Simulation summary

RaSi2O3S2 [Cmc21] by r2SCAN+rVV10 -> density 3.79 g/cm³, formation energy with respect to competing phases 114 meV atom⁻¹, cohesive energy 5.67 eV per atom
TiGeSi [Fdd2, #43] by DFT-r2SCAN -> density 5.53 g/cm³, formation energy with respect to competing phases 97 meV atom⁻¹, cohesive energy 4.84 eV per atom, electronic DOS g(EF) 0.35 per eV per atom
CaGaSnH [P3m1, #156] by DFT-PBE -> density 4.60 g/cm³, formation energy with respect to competing phases 49 meV atom⁻¹, cohesive energy 2.87 eV per atom
RbFeMo2O8 [P-3m1, #164] by r2SCAN+U -> density 3.64 g/cm³, formation energy with respect to competing phases -12 meV atom⁻¹
CsTaSe3 [P6_3mc, #186] by DFT-r2SCAN -> density 5.77 g/cm³, formation energy with respect to competing phases 7 meV atom⁻¹
Mg3PoSe2 [P6_3/mmc, #194] by r2SCAN+rVV10 -> density 5.32 g/cm³, formation energy with respect to competing phases 64 meV atom⁻¹, cohesive energy 3.38 eV per atom
LiYS2 [I4_1/amd, #141] by DFT-r2SCAN -> density 3.22 g/cm³, formation energy with respect to competing phases 6 meV atom⁻¹, cohesive energy 5.02 eV per atom
Sr3CaAg2O6 [Cm, #8] by r2SCAN+rVV10 -> density 5.69 g/cm³, formation energy with respect to competing phases 38 meV atom⁻¹, cohesive energy 4.79 eV per atom, electronic DOS g(EF) 0.06 per eV per atom
Na2Li3CuO4 [C2/m, #12] by DFT-r2SCAN -> density 2.96 g/cm³, formation energy with respect to competing phases 42 meV atom⁻¹, cohesive energy 3.75 eV per atom
NaTlO2 [R-3m] by DFT-r2SCAN -> density 8.02 g/cm³, formation energy with respect to competing phases -151 meV atom⁻¹, cohesive energy 3.42 eV per atom
BHS2 [P2_1/c, #14], spin-unpolarized by r2SCAN+rVV10 -> density 1.77 g/cm³, cohesive energy 4.06 eV per atom
NiC2N4H2 [Pnnm, #58] by r2SCAN+rVV10 -> density 2.65 g/cm³, formation energy with respect to competing phases 145 meV atom⁻¹, cohesive energy 4.90 eV per atom